{"compound": "Li3BO3", "space_group": "R3c", "method": "r2SCAN", "theoretical density [g/cm^3]": 2.26, "energy above the lowest-energy combination of other phases [meV/atom]": 33, "cohesive energy [eV atom⁻¹]": 5.17}
{"compound": "PbAs2Te4", "space_group": "R-3m", "method": "r2SCAN+rVV10", "theoretical density [g/cm^3]": 6.84, "cohesive energy [eV atom⁻¹]": 2.85}
{"compound": "Ba₂TaWO₆", "space_group": "Fm-3m, No. 225", "method": "r2SCAN", "theoretical density [g/cm^3]": 8.95, "cohesive energy [eV atom⁻¹]": 6.60}
{"compound": "CuTa₃O₈", "space_group": "Amm2, No. 38", "system": "no spin", "method": "PBE", "theoretical density [g/cm^3]": 8.83, "cohesive energy [eV atom⁻¹]": 6.83}
{"compound": "PbZrS₃", "space_group": "Pnma, No. 62", "method": "r2SCAN", "theoretical density [g/cm^3]": 5.32, "energy above the lowest-energy combination of other phases [meV/atom]": -17, "cohesive energy [eV atom⁻¹]": 4.83}
{"compound": "LiBaP", "space_group": "P-6m2, No. 187", "method": "r2SCAN", "theoretical density [g/cm^3]": 3.81, "energy above the lowest-energy combination of other phases [meV/atom]": 39, "cohesive energy [eV atom⁻¹]": 3.40}
{"compound": "Fe(O₂)F₆", "space_group": "P-1, No. 2", "method": "r2SCAN+rVV10", "theoretical density [g/cm^3]": 3.15, "energy above the lowest-energy combination of other phases [meV/atom]": -127, "cohesive energy [eV atom⁻¹]": 3.19}
{"compound": "GeSb₂", "space_group": "Pnma, No. 62", "method": "r2SCAN", "theoretical density [g/cm^3]": 5.39, "cohesive energy [eV atom⁻¹]": 2.91}
{"compound": "VBrOF6", "space_group": "P-1", "method": "r2SCAN+D4", "theoretical density [g/cm^3]": 3.23, "energy above the lowest-energy combination of other phases [meV/atom]": 89}
{"compound": "CrGe", "space_group": "C2/m", "method": "r2SCAN", "theoretical density [g/cm^3]": 6.76, "cohesive energy [eV atom⁻¹]": 3.68, "D(E_F) [per eV per atom]": 0.455}
{"compound": "α-V₃S", "method": "r2SCAN", "theoretical density [g/cm^3]": 6.15, "energy above the lowest-energy combination of other phases [meV/atom]": 43, "cohesive energy [eV atom⁻¹]": 4.86, "D(E_F) [per eV per atom]": 0.76}
{"compound": "Cd₂ZnBr₆", "space_group": "Cm, No. 8", "method": "r2SCAN+rVV10", "theoretical density [g/cm^3]": 5.02, "cohesive energy [eV atom⁻¹]": 2.46}
{"compound": "Gd3Co13Ni2", "space_group": "P6/mmm", "method": "r2SCAN", "theoretical density [g/cm^3]": 9.04, "energy above the lowest-energy combination of other phases [meV/atom]": 28, "cohesive energy [eV atom⁻¹]": 4.69, "D(E_F) [per eV per atom]": 0.93}
{"compound": "Pt₄Si", "space_group": "P4/nmm, No. 129", "method": "r2SCAN", "theoretical density [g/cm^3]": 17.45, "cohesive energy [eV atom⁻¹]": 5.96, "D(E_F) [per eV per atom]": 0.45}
{"compound": "ReTcTe4", "space_group": "P-1", "method": "r2SCAN+rVV10", "theoretical density [g/cm^3]": 8.57, "cohesive energy [eV atom⁻¹]": 4.32}
{"compound": "LiReO3", "space_group": "R3c", "method": "r2SCAN", "theoretical density [g/cm^3]": 8.02, "cohesive energy [eV atom⁻¹]": 5.39, "D(E_F) [per eV per atom]": 0.33}
{"compound": "TlNdO₂", "space_group": "Fd-3m, No. 227", "method": "r2SCAN+rVV10", "theoretical density [g/cm^3]": 8.80, "energy above the lowest-energy combination of other phases [meV/atom]": 143}
{"compound": "RbSbSe₂", "space_group": "C2/c, No. 15", "method": "r2SCAN+rVV10", "theoretical density [g/cm^3]": 4.28, "energy above the lowest-energy combination of other phases [meV/atom]": 20, "cohesive energy [eV atom⁻¹]": 3.06}
{"compound": "BaMn2Bi2", "space_group": "Pnma", "method": "r2SCAN+rVV10", "theoretical density [g/cm^3]": 7.30, "energy above the lowest-energy combination of other phases [meV/atom]": 50, "cohesive energy [eV atom⁻¹]": 3.34}
{"compound": "LiFeO₂", "space_group": "Fd-3m, No. 227", "method": "r2SCAN+U", "theoretical density [g/cm^3]": 4.31, "observed": "LiFeO2 (cubic, Fm-3m): density = 4.368 g/cm³ (single crystal)"}
{"compound": "LiSrHg₂", "space_group": "Fm-3m, No. 225", "method": "r2SCAN", "theoretical density [g/cm^3]": 7.85, "energy above the lowest-energy combination of other phases [meV/atom]": 69, "cohesive energy [eV atom⁻¹]": 1.48, "D(E_F) [per eV per atom]": 0.71}
{"compound": "perovskite BaSnO₃", "method": "r2SCAN", "theoretical density [g/cm^3]": 7.16, "energy above the lowest-energy combination of other phases [meV/atom]": -36, "cohesive energy [eV atom⁻¹]": 5.23, "observed": "density = 7.232 g/cm³ (perovskite type, X-ray cell volume)"}
{"compound": "Ba₂Al₃Si", "space_group": "Pmm2, No. 25", "method": "r2SCAN", "theoretical density [g/cm^3]": 3.56, "energy above the lowest-energy combination of other phases [meV/atom]": 15, "cohesive energy [eV atom⁻¹]": 3.62, "D(E_F) [per eV per atom]": 0.52}
{"compound": "ThFeCo₂Ni₂", "space_group": "Cmmm, No. 65", "method": "r2SCAN", "theoretical density [g/cm^3]": 10.16, "cohesive energy [eV atom⁻¹]": 5.08, "D(E_F) [per eV per atom]": 0.694}
{"compound": "LaMgZn", "space_group": "P-62m", "method": "PBE", "theoretical density [g/cm^3]": 4.98, "cohesive energy [eV atom⁻¹]": 2.55, "D(E_F) [per eV per atom]": 0.97}
{"compound": "Ti₃Sb", "space_group": "Pm-3n, No. 223", "method": "PBEsol", "theoretical density [g/cm^3]": 6.440, "average nearest-neighbour interatomic distance [Å]": 2.653, "lattice parameter a [Å]": 5.153, "average distance from the Ti site to its 14 nearest neighbors [Å]": 2.994, "observed": "a = 5.219 Å (Cr3Si type (A15))"}
{"compound": "ilmenite-type TiSnO3", "space_group": "R-3", "method": "r2SCAN", "theoretical density [g/cm^3]": 4.43, "energy above the lowest-energy combination of other phases [meV/atom]": 11, "cohesive energy [eV atom⁻¹]": 5.84}
{"compound": "AgCuBr₂", "space_group": "P-4m2, No. 115", "method": "r2SCAN+rVV10", "theoretical density [g/cm^3]": 5.39, "cohesive energy [eV atom⁻¹]": 2.89}
{"compound": "TlAgSb2Te4", "space_group": "R-3m", "method": "r2SCAN", "theoretical density [g/cm^3]": 7.09, "cohesive energy [eV atom⁻¹]": 2.56}
{"compound": "YFe₂Co₃", "space_group": "P6/mmm, No. 191", "method": "r2SCAN", "theoretical density [g/cm^3]": 7.37, "energy above the lowest-energy combination of other phases [meV/atom]": 36, "cohesive energy [eV atom⁻¹]": 4.75, "D(E_F) [per eV per atom]": 0.46}
{"compound": "TlCaBr₃", "space_group": "Cmcm, No. 63", "method": "r2SCAN+rVV10", "theoretical density [g/cm^3]": 5.07, "energy above the lowest-energy combination of other phases [meV/atom]": -22, "cohesive energy [eV atom⁻¹]": 3.59}
{"compound": "BaPd2Si2", "space_group": "I4/mmm", "method": "r2SCAN", "theoretical density [g/cm^3]": 6.23, "cohesive energy [eV atom⁻¹]": 4.60, "D(E_F) [per eV per atom]": 0.48}